| crystal | symmetry | method | result |
|---|---|---|---|
| Zr3Co2Sn3 | Cmcm | r2SCAN | states at the Fermi level per eV per atom of its element (Zr 4d) 1.03; states at the Fermi level per eV per atom of its element (Co 3d) 1.02; states at the Fermi level per eV per atom of its element (Sn 5s) 0.019; states at the Fermi level per eV per atom of its element (Sn 5p) 0.17 |
| Cu4AuZn5 | P4/mmm | r2SCAN | states at the Fermi level per eV per atom of its element (Cu 3d) 0.067; states at the Fermi level per eV per atom of its element (Au 5d) 0.061; states at the Fermi level per eV per atom of its element (Zn 3d) 0.006 |